| formula | symmetry | system | theory | remark | result | experiment |
|---|---|---|---|---|---|---|
| Rb3PdO2 | Pnnm | - | HSE | - | theoretical band gap 1.81 eV | - |
| Ag8 Cu1 | Immm, #71 | - | r²SCAN | - | density of states at the Fermi level 0.26 per eV per atom | - |
| C1 Ga2 Ti6 | P4/mmm, #123 | +2% uniaxial strain along [001] | GGA-PBEsol | - | minimum optical phonon frequency ω_min at the Γ point (imaginary modes negative) 135.1 cm-1 | - |
| Au1 Ir2 Zn3 | P4/mmm, #123 | - | HSE | - | heat of formation -0.27 eV atom⁻¹ | - |
| La6 Mo1 O12 | R-3, #148 | - | r2SCAN+D3(BJ) | - | minimum optical phonon frequency ω_min at the Γ point (imaginary modes negative) 85.18 cm-1; mean high-frequency relative permittivity 4.595; long-wavelength index of refraction (isotropic average) 2.143; birefringence (n_e − n_o) -0.071 | - |
| AgInxGa1−xSe2 (x = 0.5) | I-42d, #122 | randomly mixed alloy | r2SCAN+rVV10 | - | ΔE_mix 2.9 meV atom⁻¹; interaction parameter of mixing Ω_mix 0.046 eV per shared site; ρ_calc 5.72 g cm⁻³; excess volume relative to Vegard's law -0.1 % | - |
| ScPtNiCu | Pmmm | - | WC | - | theoretical band gap 0.00 eV | - |
| Ra2Cu2VF12 | P-1 | - | r2SCAN+U shifted to the HSE06 gap | - | long-wavelength limit of the optical refractive index n_∞ 1.63; electronic dielectric constant 2.65; refractive index n (λ = 589 nm) 1.66; long-wavelength refractive-index anisotropy 0.055; birefringence at a wavelength of 589 nm 0.096; constringence 17 | - |
| Ba2CdSeO6 | Fm-3m | - | PBEsol+D3(BJ) | doubtful: the gap is so narrow that the bands may be crossed or inverted | theoretical E_g (direct) 0.043 eV | - |
| Mo1 Si6 V2 | C222, #21 | - | r²SCAN | - | plasma frequency ω_p 2.18 eV; root-mean-square Fermi velocity 2.50 ×10⁵ m/s; ρ_0 × λ 30.5 ×10⁻¹⁶ Ω m²; lowest plasma frequency ω_p 1.61 eV; maximum Drude plasma frequency 2.93 eV; figure of merit ρλ along the optimal transport axis 19.7 ×10⁻¹⁶ Ω m² | - |
| Hf1 Mo1 Nb2 S8 | Imm2, #44 | - | r2SCAN+D3(BJ) | - | ρ_calc 5.059 g cm⁻³; ⟨d_NN⟩ 2.456 angstrom; cell parameter a 3.320 angstrom; b 24.36 angstrom; unit-cell parameter c 5.816 angstrom; ⟨d⟩ from the Hf site to its 6 NNs 2.519 angstrom | - |
| chalcopyrite CuBSe2 | I-42d, #122 | boron antisite on the selenium site, in the growth that favours it most | r2SCAN with HSE06 band edges | further charges may be stable | formation energy E_f of the defect with charge +1 for a Fermi level at the top of the valence band 2.83 eV; formation energy E_f of the defect with charge 0 for a Fermi level at the top of the valence band 3.09 eV; formation energy E_f of the defect with charge -1 for a Fermi level at the top of the valence band 3.18 eV; formation energy E_f of the defect with charge -2 for a Fermi level at the top of the valence band 4.86 eV; formation energy E_f of the defect with charge -3 for a Fermi level at the top of the valence band 6.64 eV | - |
| Rb3Y3NpO8 | R-3m | - | r²SCAN | - | local magnetic moment on Np 2.59 Bohr magnetons | - |
| La2 O7 Zr2 | C2/m, #12 | - | r²SCAN | - | static dielectric constant 11.9 | La2 O7 Zr2 (Fd-3m): static permittivity = 25 (ceramic) |
| HfVSe2Te2 | P2/m | - | r2SCAN+D3(BJ)+SOC | - | density of electronic states g(E) within roughly 0.2 eV on either side of the Fermi level 0.329 states/eV per atom; largest single-site spin moment (m_max) 1.718 Bohr magnetons; maximum magnitude of the site-projected orbital moment 0.010 Bohr magnetons | - |
| Bi14 Cr1 O24 | P1, #1 | - | r2SCAN shifted to the HSE06 gap | - | direct optical absorption onset E_onset at 1 μm⁻¹ 3.24 eV; theoretical blueshift of the absorption onset from the bandgap 0.02 eV; direct optical absorption onset E_onset at 10 μm⁻¹ 3.33 eV; absorption coefficient at 589 nm from direct transitions 0.00 per μm; η_max of an ideal 0.5 μm thick solar cell (direct transitions only) 2.6 % | - |